Calculations on ZrGe2SiO8 (space group C2) with rigid-ion Morse (force field) yield a conventional cell volume of 466.5 Å³ and a number of formula units Z of 2.

With r²SCAN, we obtain for InAsO4 (space group C2221) (remark: doubtful: two programs disagree under PBEsol) a conventional cell volume of 351.1 Å³ and a number of atoms in the cell of 24.